Simulation summary

Calculations on KCaP [P63/mmc] with r²SCAN yield a density of 2.42 g/cm³.
With r2SCAN+D4, we obtain for ThSCl2 [Pnma] (treated as non-magnetic) a density of 5.77 g/cm³.
With GGA-PBE, we obtain for zirconium(IV) oxide [Pmma] a density of 3.01 g/cm³, an energy above competing phases of 135 meV/atom and a cohesive energy of 7.43 eV/atom. In the lab, ZrO2 (monoclinic, P21/c) shows a density of 5.65 g/cm³. In the lab, ZrO2 (phase not stated) shows a cohesive energy of 7.7 eV per atom (heat of atomization, solid oxide).
With GGA-PBE, we obtain for Mn2WB4 [Immm] a density of 9.36 g/cm³, an energy above competing phases of 17 meV/atom, a cohesive energy of 6.29 eV/atom and a states at Fermi level of 0.30 per eV per atom.
Calculations on Ba2ScGaO5 [Imma] with r²SCAN yield a density of 5.67 g/cm³ and a cohesive energy of 5.83 eV/atom.
Calculations on ErScO3 [R-3] with r²SCAN yield a density of 6.77 g/cm³ and an energy above competing phases of 56 meV/atom.
With GGA-PBEsol, we obtain for wurtzite indium monoarsenide [P6_3mc] a density of 5.580 g/cm³, a mean distance to the nearest neighbour of 2.635 Å, a lattice constant a of 4.297 Å, a lattice constant c of 7.062 Å and a mean distance from the As site to its 4 nearest neighbours of 2.637 Å. As measured, it has a = 4.274 Å (wurtzite). As measured, InAs (zincblende, F-43m) has a density of 5.7 g/cm³ (298 K).
With r2SCAN+rVV10, we obtain for NbKSe2 [P-6m2] a density of 5.33 g/cm³, an energy above competing phases of 8 meV/atom and a cohesive energy of 4.47 eV/atom.
Calculations on TiCuNaS3 [Pnma] with r²SCAN yield a density of 3.29 g/cm³, an energy above competing phases of -17 meV/atom and a cohesive energy of 4.33 eV/atom.
With r²SCAN, we obtain for Ca3Ta2S8 [P21/c] a density of 3.36 g/cm³ and a cohesive energy of 5.19 eV/atom.
Calculations on SnHgK2Po4 [I-42m] with r2SCAN+rVV10 yield a density of 7.15 g/cm³ and a cohesive energy of 2.52 eV/atom.
Calculations on Am2Ba3O5Te [Pmmm] with r²SCAN yield a density of 7.46 g/cm³, an energy above competing phases of 41 meV/atom and a cohesive energy of 5.30 eV/atom.
With r²SCAN, we obtain for TlInSnS4 [Pmma] a density of 4.96 g/cm³, an energy above competing phases of -16 meV/atom and a cohesive energy of 3.40 eV/atom.
Calculations on AlBeON [P-3m1] with r²SCAN yield a density of 3.55 g/cm³, an energy above competing phases of 140 meV/atom and a cohesive energy of 5.92 eV/atom.
Calculations on SnKCsI6 [R3] with r2SCAN+rVV10 yield a density of 4.55 g/cm³, an energy above competing phases of 16 meV/atom and a cohesive energy of 2.54 eV/atom.
Calculations on Ti2AlB6 [P6/mmm] with GGA-PBE yield a density of 4.03 g/cm³, an energy above competing phases of 40 meV/atom, a cohesive energy of 6.41 eV/atom and a states at Fermi level of 0.17 per eV per atom.
Calculations on LiN [Amm2] (treated as non-magnetic) with r²SCAN yield a density of 1.93 g/cm³, a cohesive energy of 3.56 eV/atom and a states at Fermi level of 0.19 per eV per atom.
Calculations on Mg4SnP4 [P-43m] with r²SCAN yield a density of 2.71 g/cm³, an energy above competing phases of 203 meV/atom, a cohesive energy of 3.07 eV/atom and a states at Fermi level of 0.05 per eV per atom.
Calculations on Pt2FeY [P6_3/mmc] with r²SCAN yield a density of 11.92 g/cm³, a cohesive energy of 5.86 eV/atom and a states at Fermi level of 0.38 per eV per atom.
With r2SCAN+rVV10, we obtain for Nb7C [I4/mmm] a density of 8.36 g/cm³, a cohesive energy of 7.04 eV/atom and a states at Fermi level of 0.83 per eV per atom.
Calculations on CuBaGe2O6 [Ama2] with r²SCAN yield a density of 4.57 g/cm³, an energy above competing phases of 63 meV/atom and a cohesive energy of 4.97 eV/atom.
Calculations on Sn2K2Ge2O7 [P-3m1] with r²SCAN yield a density of 4.30 g/cm³, an energy above competing phases of -43 meV/atom and a cohesive energy of 4.58 eV/atom.
With r²SCAN, we obtain for Mn3MgC [P4mm] a density of 4.99 g/cm³, a cohesive energy of 3.86 eV/atom and a states at Fermi level of 0.343 per eV per atom.
With GGA-PBE, we obtain for Hf2MgLiSb2 [P-4m2] a density of 8.26 g/cm³, an energy above competing phases of 170 meV/atom, a cohesive energy of 3.89 eV/atom and a states at Fermi level of 0.62 per eV per atom.
Calculations on mercury dibromide [P-3m1] with r2SCAN+D4 yield a density of 6.65 g/cm³ and an energy above competing phases of 28 meV/atom. In the lab, HgBr2 (Cmc21) shows a density of 6.11 g/cm³ (298 K).
With r²SCAN, we obtain for Rb2PbCl6 [Fm-3m] a density of 3.60 g/cm³, an energy above competing phases of -46 meV/atom and a cohesive energy of 2.91 eV/atom.
With r2SCAN+rVV10, we obtain for CaTl4O3 [R3m] a density of 9.28 g/cm³, an energy above competing phases of 13 meV/atom and a cohesive energy of 3.85 eV/atom.
With GGA-PBE, we obtain for RbCdAs [P4/nmm] a density of 4.93 g/cm³, an energy above competing phases of -67 meV/atom and a cohesive energy of 1.90 eV/atom.
Calculations on Lu3O4Cl [Cmcm] with r²SCAN yield a density of 8.16 g/cm³, an energy above competing phases of 27 meV/atom and a cohesive energy of 6.86 eV/atom.
Calculations on Cu4TlS3 [P4/mmm] with r²SCAN yield a density of 6.58 g/cm³, an energy above competing phases of 6 meV/atom, a cohesive energy of 3.62 eV/atom and a states at Fermi level of 0.45 per eV per atom.
With r2SCAN+rVV10, we obtain for SnMgLi2Se4 [Pmn2_1] a density of 3.87 g/cm³, an energy above competing phases of -9 meV/atom and a cohesive energy of 3.50 eV/atom. Experimentally, SnMgLi2Se4 (orthorhombic) has a density of 3.867 g/cm³ (calculated from X-ray cell).
Calculations on SnCaI4 [Pmma] with optB86b-vdW yield a density of 4.52 g/cm³ and an energy above competing phases of 39 meV/atom.